Simulation summary

orthorhombic V12Zn3Si (vanadium zinc silicide) (Pmmm) was studied in r²SCAN, where its field gradient Vzz (Si) equals 0.77 ×10²¹ V/m² and its field gradient's asymmetry (Si) equals 0.97. an alpha-lanthanum disulfide(001) slab (P2_1/c) (terminated by LaS over S, from the bulk band edges) was studied in r²SCAN, where its surface ionization energy equals 4.38 eV. Within r²SCAN, trigonal intermetallic LiBaPt2Sn2 (P-3m1) is found to have a width of hyperbolic range of 0.59 eV and a mean interband ε2 from 800 to 2500 nm of 14. Within r²SCAN, tetragonal intermetallic YPt2Au (P4/mmm) is found to have a nearest neighbours (Pt–Au) of 2.91 Å and a nearest neighbours (Y–Pt) of 2.91 Å. Within r²SCAN, hexagonal B1 Bi2 Ti3 Zr3 (P-62m) is found to have a calculated band gap of 0.00 eV. Within GGA-PBEsol, the (010) surface of Ba2GeO2Te2 (P21/m) (9.6 Å film) is found to have a surface electron affinity of 3.60 eV. a monoclinic lead sesquioxide(10-1) slab (P2_1/c) (terminated by O over O and O, from the bulk band edges) was studied in r²SCAN, where its surface ionization energy equals 6.13 eV. Within r2SCAN+rVV10 with HSE06 band edges, a N-on-S substitution in orthorhombic As1 S3 Sc1 (Pnma) (4c (0.3, 0.25, 0.21)) is found to have a transition level above valence band (+1/-1) of 0.56 eV and a transition level below conduction band (+1/-1) of 1.03 eV. Within r²SCAN, SrAl2SiO3N2 (P212121) is found to have an energy above hull of 3 meV/atom, a cohesive energy of 6.08 eV/atom and a density of 3.63 g/cm³. In experiments on it, the density is 3.701 g/cm³ (orthorhombic, calculated from lattice parameters). Within r²SCAN, tetragonal Cs2 K2 O5 Te1 (P4_2/mnm) is found to have an electron density of states mass of 0.50 m_e, an effective density of conduction states at 300 K of 8.9e+18 per cm³, a distance to the next conduction band of 0.57 eV, a hole mass of 49 m_e, a hole density of states mass of 20 m_e and an effective density of valence states at 300 K of 2.2e+21 per cm³. Within r²SCAN, orthorhombic intermetallic YRuZn2 (Pnma) is found to have a resistivity times mean free path along worst axis of 33.7 ×10⁻¹⁶ Ω m². Within r²SCAN, tetragonal ordered CdS0.8Te0.2 (I-4m2) is found to have a lowest optical phonon at the zone centre (negative if imaginary) of 30.65 cm⁻¹. Se vacancy in Cu2HfSe3 (C2/m) (site 4i at 0.42 0 0.65) was studied in r2SCAN with HSE06 band edges, where its emission width at 300 K (hole capture at charge +1) equals 0.34 eV. Within LDA, Ti3Mo2Al (P4/mmm) (at 12 GPa) is found to have a volume of 14.2 Å³/atom. orthorhombic V12AlSb3 (vanadium aluminum antimonide) (Pmmm) was studied in r²SCAN, where its magnetisation equals 0.047 T and its spin polarisation at Fermi level equals -19 %. monoclinic NiPtS4 (nickel platinum sulfide) (P2/m) was studied in r2SCAN+rVV10, where its mean phonon frequency equals 257 cm-1, its Debye temperature of the mean phonon frequency equals 493 K, its widest phonon gap equals 0 cm-1, its zero point energy equals 47.8 meV/atom and its isochoric specific heat at 298 K equals 0.341 J/(g K). Within r2SCAN+rVV10, Sr4CaS5 (I4/mmm) is found to have an electron density of states mass of 0.95 m_e, an effective density of conduction states at 300 K of 2.3e+19 per cm³, a distance to the next conduction band of 0.09 eV, a hole mass of 0.96 m_e, a hole density of states mass of 2.0 m_e and an effective density of valence states at 300 K of 7.1e+19 per cm³. Within HSEsol, rutile tin dioxide (P4_2/mnm) is found to have a calculated smallest direct gap of 2.674 eV. Experimentally, it has a band gap of 3.6 eV (n-type). Within r2SCAN+U, trigonal HgInNpI6 (mercury indium neptunium iodide) (P312) is found to have an electrons per atom (filled shells, Np 5f) of 4.2, a band centre from the valence band top (filled shells, Np 5f) of -0.64 eV, an electrons per atom (filled shells, I 5p) of 5.2 and a band centre from the valence band top (filled shells, I 5p) of -1.81 eV. Pd9Al2Te (P4/mmm) was studied in r²SCAN, where its resistivity times mean free path along worst axis equals 22.2 ×10⁻¹⁶ Ω m². Within r²SCAN, monoclinic ZrPt3Ge4 (zirconium platinum germanide) (Pm) (in the ZrNi3Ge4 lattice) is found to have a mean distance to the nearest neighbour of 2.482 Å and a mean distance from the Pt site to its first shell of neighbours of 2.682 Å. Within r²SCAN, monoclinic PrCuS2 (praseodymium copper sulfide) (P2_1/c) (300 K) is found to have a median free path (heat carriers) of 26 nm, a median speed (heat carriers) of 2.5 km/s and a median lifetime (heat carriers) of 8.3 ps. rhombohedral intermetallic RhPd2Cu (R3m) was studied in r²SCAN, where its interband ε2 (0.5 eV) equals 104, its interband ε2 (0.75 eV) equals 73, its interband ε2 (1 eV) equals 49, its interband ε2 (1.25 eV) equals 38, its interband ε2 (1.5 eV) equals 30 and its interband ε2 (2 eV) equals 22. monoclinic Cl1 Re3 S4 (P2_1/c) was studied in r²SCAN, where its electron mass (at 26° from [101]) equals 1.3 m_e, its electron mass (along b) equals 2.5 m_e and its electron mass (at 6° from [10−1]) equals 8.0 m_e.